Simulation summary

| Formula | Space group | Theory | Result |
|---|---|---|---|
| TmMoO4F | P21/c | r2SCAN shifted to the HSE06 gap | long-wavelength refractive index 1.97; high-frequency dielectric constant ε$_{∞}$ 3.87; RI at 589 nm 2.01; double refraction at long wavelengths 0.071; Δn(589 nm) 0.078; Abbe number (ν$_{d}$) 31 |
| CoAlCr4S8 | F-43m | r2SCAN shifted to the HSE06 gap | long-wavelength refractive index 3.16; high-frequency dielectric constant ε$_{∞}$ 9.97; RI at 589 nm 2.97; threshold energy for direct absorption of 1 per micrometer 1.36 eV; calculated absorption onset relative to the band gap 0.08 eV; threshold energy for direct absorption of 10 per micrometer 1.41 eV |
| KC$_{2}$O$_{2}$N$_{5}$ | P$\bar{1}$ | r2SCAN shifted to the HSE06 gap | long-wavelength refractive index 1.79; high-frequency dielectric constant ε$_{∞}$ 3.22; RI at 589 nm 1.85; double refraction at long wavelengths 0.395; Δn(589 nm) 0.444; Abbe number (ν$_{d}$) 17 |
| titanite-type CaGe$_{2}$O$_{5}$ | C2/c | r2SCAN shifted to the HSE06 gap | long-wavelength refractive index 1.82; high-frequency dielectric constant ε$_{∞}$ 3.32; RI at 589 nm 1.85; double refraction at long wavelengths 0.041; Δn(589 nm) 0.041; Abbe number (ν$_{d}$) 50 |